{"compound": "NaAgO2", "space_group": "C2/m", "method": "r²SCAN", "conventional cell volume [Å³]": 103.4, "number of formula units Z": 2, "volume per atom [Å³]": 12.92}
{"compound": "LiAuSn2", "space_group": "P-3m1", "method": "PET-OMAD-S (machine-learned potential)", "conventional cell volume (Z = 1) [Å³]": 87.86, "volume per atom [Å³]": 21.96}
{"compound": "La4PtPS2", "space_group": "P2/m", "method": "PET-OMat-S (machine-learned potential)", "conventional cell volume (8 atoms) [Å³]": 214.0}
{"compound": "Ba12Au6Sn", "space_group": "Im-3", "method": "r²SCAN", "conventional cell volume [Å³]": 1547, "number of formula units Z": 2, "volume per atom [Å³]": 40.72}
{"compound": "GaSiBr3", "space_group": "P2/m", "method": "r2SCAN+rVV10", "conventional cell volume (20 atoms) [Å³]": 603.8}
{"compound": "YRhTe", "space_group": "F-43m", "method": "GGA-PBEsol", "conventional cell volume [Å³]": 268.3, "number of formula units Z": 4, "volume per atom [Å³]": 22.36}
{"compound": "KLiHgAs", "space_group": "R3m", "method": "DFT-LDA", "conventional cell volume (hexagonal axes, Z = 3) [Å³]": 297.6}
{"compound": "Mg2CdGeSe4", "space_group": "Cm", "method": "rev-vdW-DF2", "conventional cell volume (Z = 2) [Å³]": 349.7, "volume per atom [Å³]": 21.85}